When the ($\mathrm{Si_{Ga}}$–$\mathrm{C_{Ga}}$) defect complex in gallium mononitride (GaN) is calculated with hybrid DFT (HSE06), the (+/2+) defect level above the top of the valence band is 2.56 eV and the (+/2+) defect level below the bottom of the conduction band is 0.63 eV. We ran r²SCAN+rVV10 on monoclinic TaTcS$_{4}$ (space group Pm) and found that its volume per atom is 18 Å^3/atom. We ran DFT (r2SCAN) on rhombohedral Sc$_{8}$P$_{3}$NSe$_{4}$ (space group R$\bar{3}$m) and found that its plasma frequency is 3.31 eV, its rms electron group velocity at E$_{F}$ is 4.51 ×10⁵ m/s, its ρλ is 21.6 ×10⁻¹⁶ Ω m², its plasma frequency along the direction where it is lowest is 2.44 eV, its max. plasma freq. is 3.66 eV and its best-axis ρλ is 17.8 ×10⁻¹⁶ Ω m². When orthorhombic Pd$_{8}$InGa$_{2}$ (space group Immm) is calculated with DFT (r2SCAN), the ρλ figure of merit along the worst transport axis is 16.2 ×10⁻¹⁶ Ω m². We ran DFT (r2SCAN) on orthorhombic Ho$_{2}$BeAl$_{2}$B$_{7}$ (space group Amm2) and found that its mass per unit volume is 6.23 g/cm3, its E$_{compound}$ − E$_{competing}$ phases is 39 meV atom⁻¹ and its electronic density of states at the Fermi level N(E$_{F}$) is 0.14 per eV per atom. We ran hybrid DFT (HSE06) on the point defect $\mathrm{Ge_{Bi}}$ (site 2 of 2) in rhombohedral Y$_{3}$BiO$_{6}$ (space group R$\bar{3}$) (1-in-4 replacement) and found that its calculated largest eigenvalue gap in the neighborhood of the Fermi level is 1.629 eV, its calculated E$_{gap}$ (HOMO-LUMO) is 1.204 eV, its total spin magnetic moment of the cell is 1 μB and its largest local spin magnetic moment μ$_{spin}$ is 0.285 μB. When monoclinic In$_{3}$Se$_{4}$ (space group C2/m) is calculated with r²SCAN+rVV10, the mass per unit volume is 5.84 g/cm3, the E$_{compound}$ − E$_{competing}$ phases is 32 meV atom⁻¹ and the atomisation energy per atom is 3.31 eV atom⁻¹. We ran DFT (r2SCAN) on MgRuO4 (space group I41/amd) and found that its enthalpy of formation is -1.5 eV atom⁻¹. We ran DFT (r2SCAN) on orthorhombic In$_{2}$Sn$_{4}$Bi (space group Cmmm) and found that its density of states at the Fermi energy is 0.53 per eV per atom. When CaReO4Cl·2H2O (space group Cmcm) is calculated with DFT (r2SCAN) (remark: has imaginary modes), the static dielectric constant ε$_{0}$ is 6. When monoclinic YZnGa$_{3}$ (space group C2) is calculated with DFT (r2SCAN), the wavelength of the dip in reflectivity is 560 nm and the R$_{min}$ at the reflectivity dip is 59 %. We ran Meep, on r²SCAN+U with the gap of HSE06 on normal spinel zinc iron oxide and found that its WGP extinction ratio at 248 nm is 18.7 dB and its TM transmittance of the wire-grid polarizer at 248 nm is 55 %. We ran DFT (r2SCAN) on monoclinic CaAu$_{8}$Zn$_{2}$ (space group C2/m) and found that its nearest-neighbour Au–Zn distance is 2.66 Å and its nearest-neighbour Ca–Au distance is 2.94 Å. We ran DFT (r2SCAN) on monoclinic SbO$_{2}$F (space group C2/c) and found that its valence-band separation E$_{v1}$ − E$_{v2}$ is 0.00 eV. We ran DFT (r2SCAN) on tetragonal Y$_{3}$Ni$_{2}$B$_{2}$N$_{3}$ (space group I4/mmm) and found that its V$_{zz}$(Ni) is 0.44 ×10²¹ V/m², its η$_{Q}$(Ni) is 0.00, its magnitude of the Ni quadrupole coupling constant is 1.74 MHz, its highest zero-field quadrupole resonance frequency of the Ni nuclei is 0.868 MHz, its V$_{zz}$(B) is -1.50 ×10²¹ V/m² and its η$_{Q}$(B) is 0.00. When orthorhombic NaAuGe (space group Pnma) is calculated with DFT (r2SCAN), the G is 23 GPa and the Young's modulus (Y) is 62 GPa.